Sr5Pd2Ag (I4/mcm) was studied in r2SCAN, where its optical absorption per unit volume of a small spherical particle in water between 400 and 700 nm equals 38 μm²/μm³ and its optical absorption per unit volume of a small spherical particle in water between 700 and 1350 nm equals 7.7 μm²/μm³.